Computed values

compound, space group, theory, result
Br10Cs4Hg3, I4/mmm, r2SCAN+rVV10, cell volume (Z = 2) 1220 Å³
GeSnTe3, P-31m, r2SCAN+rVV10, cell volume 318.7 Å³; number of formula units Z 2; volume per atom 31.87 Å³
F5MgMn, P-1, r2SCAN+U, cell volume (14 atoms) 174.2 Å³
V2MnFe, Fm-3m, DFT (PBEsol), cell volume (16 atoms) 181.9 Å³
C3NbTaTi, P3m1, DFT (r2SCAN), cell volume 65.12 Å³; number of atoms in the cell 6
Pd3In, Pm-3m, DFT (PBEsol), cell volume (Z = 1) 62.57 Å³
Li2NiO3, C2/m, DFT (r2SCAN), cell volume 189.4 Å³; number of formula units Z 4; volume per atom 7.890 Å³
CoFeN, P4mm, DFT (r2SCAN), cell volume 29.52 Å³; number of formula units Z 1